DFT results

Zr₂S₃ (space group C2/m), -1.5% uniaxial deformation along [100]; DFT (r2SCAN); longest distance from Zr to its first shell of neighbours 2.633 Å; mean transverse strain 0.406 %